compound & symmetry & method & result \\
\hline
Rb2LiVO4 & Cmc2_1 & r²SCAN & unit-cell volume (Z = 4) 539.2 Å³ \\
ZrTiO4 & Pmmm & SevenNet-0 (machine-learned potential) & unit-cell volume (12 atoms) 144.7 Å³; volume per atom 12.06 Å³ \\
La6Au2S & P21/c & r²SCAN & unit-cell volume 584.5 Å³; number of atoms in the cell 18 \\
Ag2CuNbO4 & P-6m2 & MACE-MPA-0 (machine-learned potential) & unit-cell volume 111.0 Å³; number of formula units Z 1 \\
ScTiN & P3m1 & r²SCAN & unit-cell volume (3 atoms) 42.36 Å³ \\
Rb3Ti3O(PO4)3(P2O7) & Pca2_1 & B3LYP & unit-cell volume (Z = 4) 1763 Å³ \\
Cs6W2MoO12 & Fddd & r²SCAN & unit-cell volume (168 atoms) 4215 Å³ \\
AgCu2TiSe4 & I-42m & GGA-PBEsol & unit-cell volume (16 atoms) 354.6 Å³ \\
Ni2PdSn2 & P3m1 & MACE-MPA-0 (machine-learned potential) & unit-cell volume 84.00 Å³; number of atoms in the cell 5 \\
Mg2Zr2Ir3 & R-3m & r²SCAN & unit-cell volume (hexagonal axes, Z = 3) 387.4 Å³ \\
K4Na2PBi & P-6m2 & GGA-PBEsol & unit-cell volume (Z = 1) 273.8 Å³ \\
InAuPdSn & P3m1 & GGA-PBEsol & unit-cell volume 83.21 Å³; number of atoms in the cell 4 \\
Cd3SiO5 & P4/nmm & r²SCAN & unit-cell volume 232.9 Å³; number of atoms in the cell 18 \\
Hg7Al & Fm-3m & HISS & unit-cell volume (Z = 4) 746.9 Å³ \\
Lu4C3 & I-43d & r²SCAN & unit-cell volume (28 atoms) 438.0 Å³ \\
Ga4SbAs3 & P-43m & r²SCAN+rVV10 & unit-cell volume 191.5 Å³; number of formula units Z 1; volume per atom 23.94 Å³ \\